monoclinic TaU2Na3N6 in #12 by r2SCAN shifted to the HSE06 gap → theoretical absorption edge offset above Eg 0.34 eV, E_onset (direct absorption, α = 10/μm) 3.97 eV, α_direct at λ = 589 nm 0.00 per μm, limiting efficiency of a 0.5-micrometre-thick solar cell based on the direct absorption spectrum 9.7 %
triclinic V2AlScO6 in #1 by r2SCAN+U shifted to the HSE06 gap → theoretical absorption edge offset above Eg 0.03 eV, E_onset (direct absorption, α = 10/μm) 2.83 eV, α_direct at λ = 589 nm 0.00 per μm, limiting efficiency of a 0.5-micrometre-thick solar cell based on the direct absorption spectrum 9.7 %
trigonal CoGeIrO6 in #163 by r2SCAN+U shifted to the HSE06 gap → theoretical absorption edge offset above Eg 0.12 eV, E_onset (direct absorption, α = 10/μm) 1.58 eV, α_direct at λ = 589 nm 49 per μm, limiting efficiency of a 0.5-micrometre-thick solar cell based on the direct absorption spectrum 28.9 %
V6O11F in Pm by r2SCAN+U shifted to the HSE06 gap → theoretical absorption edge offset above Eg 0.26 eV, E_onset (direct absorption, α = 10/μm) 1.43 eV, α_direct at λ = 589 nm 32 per μm, limiting efficiency of a 0.5-micrometre-thick solar cell based on the direct absorption spectrum 25.2 %
monoclinic NpBi2K3S6 in #12 by r2SCAN+rVV10 shifted to the HSE06 gap → theoretical absorption edge offset above Eg 0.52 eV, E_onset (direct absorption, α = 10/μm) 3.73 eV, α_direct at λ = 589 nm 0.00 per μm, limiting efficiency of a 0.5-micrometre-thick solar cell based on the direct absorption spectrum 9.5 %
NbI3 in C2/m by r2SCAN+rVV10 shifted to the HSE06 gap → theoretical absorption edge offset above Eg 0.01 eV, E_onset (direct absorption, α = 10/μm) 1.35 eV, limiting efficiency of a 0.5-micrometre-thick solar cell based on the direct absorption spectrum 30.9 %
monoclinic Rh4BaS8 in #12 by r2SCAN shifted to the HSE06 gap → theoretical absorption edge offset above Eg 0.32 eV, E_onset (direct absorption, α = 10/μm) 2.13 eV, α_direct at λ = 589 nm 7.6 per μm, limiting efficiency of a 0.5-micrometre-thick solar cell based on the direct absorption spectrum 19.0 %
monoclinic V2NpO6 in #12 by r2SCAN+U shifted to the HSE06 gap → theoretical absorption edge offset above Eg 0.15 eV, E_onset (direct absorption, α = 10/μm) 2.65 eV, α_direct at λ = 589 nm 0.00 per μm, limiting efficiency of a 0.5-micrometre-thick solar cell based on the direct absorption spectrum 11.3 %
tetragonal TcCs2ICl5 in #107 by r2SCAN+rVV10 shifted to the HSE06 gap → theoretical absorption edge offset above Eg 0.12 eV, E_onset (direct absorption, α = 10/μm) 2.82 eV, α_direct at λ = 589 nm 0.00 per μm, limiting efficiency of a 0.5-micrometre-thick solar cell based on the direct absorption spectrum 7.8 %
orthorhombic CrCo2S4 in #74 by r2SCAN shifted to the HSE06 gap → theoretical absorption edge offset above Eg 0.50 eV, E_onset (direct absorption, α = 10/μm) 2.05 eV, α_direct at λ = 589 nm 16 per μm, limiting efficiency of a 0.5-micrometre-thick solar cell based on the direct absorption spectrum 17.2 %
monoclinic C16H12CdN6S4 in #14 by r2SCAN+rVV10 shifted to the HSE06 gap → theoretical absorption edge offset above Eg 0.17 eV, E_onset (direct absorption, α = 10/μm) 2.77 eV, α_direct at λ = 589 nm 0.023 per μm, limiting efficiency of a 0.5-micrometre-thick solar cell based on the direct absorption spectrum 15.6 %
orthorhombic Al2NiS4 in #74 by r2SCAN shifted to the HSE06 gap → theoretical absorption edge offset above Eg 0.43 eV, E_onset (direct absorption, α = 10/μm) 2.66 eV, α_direct at λ = 589 nm 0.13 per μm, limiting efficiency of a 0.5-micrometre-thick solar cell based on the direct absorption spectrum 14.3 %
triclinic RbPoS3 in #2 by r2SCAN+rVV10 shifted to the HSE06 gap → theoretical absorption edge offset above Eg 0.32 eV, E_onset (direct absorption, α = 10/μm) 2.88 eV, α_direct at λ = 589 nm 2.7 per μm, limiting efficiency of a 0.5-micrometre-thick solar cell based on the direct absorption spectrum 19.7 %
monoclinic NpBaNa2Br8 in #10 by r2SCAN+rVV10 shifted to the HSE06 gap → theoretical absorption edge offset above Eg 0.26 eV, E_onset (direct absorption, α = 10/μm) 4.97 eV, α_direct at λ = 589 nm 0.15 per μm, limiting efficiency of a 0.5-micrometre-thick solar cell based on the direct absorption spectrum 11.2 %
monoclinic WLiF5 in #15 by r2SCAN+U shifted to the HSE06 gap → theoretical absorption edge offset above Eg 1.69 eV, E_onset (direct absorption, α = 10/μm) 4.26 eV, α_direct at λ = 589 nm 0.00 per μm, limiting efficiency of a 0.5-micrometre-thick solar cell based on the direct absorption spectrum 0.4 %
monoclinic VRb2Se3 in #12 by r2SCAN+rVV10 shifted to the HSE06 gap → theoretical absorption edge offset above Eg 0.16 eV, E_onset (direct absorption, α = 10/μm) 3.27 eV, α_direct at λ = 589 nm 0.00 per μm, limiting efficiency of a 0.5-micrometre-thick solar cell based on the direct absorption spectrum 11.1 %
trigonal Mo2PuKO8 in #164 by r2SCAN shifted to the HSE06 gap → theoretical absorption edge offset above Eg 0.15 eV, E_onset (direct absorption, α = 10/μm) 2.97 eV, α_direct at λ = 589 nm 0.00 per μm, limiting efficiency of a 0.5-micrometre-thick solar cell based on the direct absorption spectrum 8.2 %
LiCl2 in P-1 by r2SCAN+rVV10 shifted to the HSE06 gap → theoretical absorption edge offset above Eg 0.24 eV, E_onset (direct absorption, α = 10/μm) 4.58 eV, α_direct at λ = 589 nm 0.00 per μm, limiting efficiency of a 0.5-micrometre-thick solar cell based on the direct absorption spectrum 0.0 %
Li3Cr4O8 in R-3m by r2SCAN+U shifted to the HSE06 gap → theoretical absorption edge offset above Eg 0.05 eV, E_onset (direct absorption, α = 10/μm) 2.13 eV, limiting efficiency of a 0.5-micrometre-thick solar cell based on the direct absorption spectrum 20.0 %
monoclinic IrK2Cs2O6 in #12 by r2SCAN shifted to the HSE06 gap → theoretical absorption edge offset above Eg 0.02 eV, E_onset (direct absorption, α = 10/μm) 1.45 eV, α_direct at λ = 589 nm 0.70 per μm, limiting efficiency of a 0.5-micrometre-thick solar cell based on the direct absorption spectrum 25.9 %
triclinic C24H24FeN6O2S2 in #2 by r2SCAN+rVV10 shifted to the HSE06 gap → theoretical absorption edge offset above Eg 0.00 eV, E_onset (direct absorption, α = 10/μm) 4.58 eV, α_direct at λ = 589 nm 0.00 per μm, limiting efficiency of a 0.5-micrometre-thick solar cell based on the direct absorption spectrum 13.8 %
CsRbAu2 in Amm2 by r2SCAN shifted to the HSE06 gap with spin–orbit coupling → theoretical absorption edge offset above Eg 0.19 eV, E_onset (direct absorption, α = 10/μm) 1.23 eV, α_direct at λ = 589 nm 28 per μm, limiting efficiency of a 0.5-micrometre-thick solar cell based on the direct absorption spectrum 2.6 %
orthorhombic PdK2Br2Cl2 in #25 by r2SCAN+rVV10 shifted to the HSE06 gap → theoretical absorption edge offset above Eg 0.94 eV, E_onset (direct absorption, α = 10/μm) 4.04 eV, α_direct at λ = 589 nm 0.00 per μm, limiting efficiency of a 0.5-micrometre-thick solar cell based on the direct absorption spectrum 1.5 %
monoclinic Ga2AuCl8 in #12 by r2SCAN+rVV10 shifted to the HSE06 gap → theoretical absorption edge offset above Eg 0.04 eV, E_onset (direct absorption, α = 10/μm) 3.52 eV, α_direct at λ = 589 nm 0.00 per μm, limiting efficiency of a 0.5-micrometre-thick solar cell based on the direct absorption spectrum 5.2 %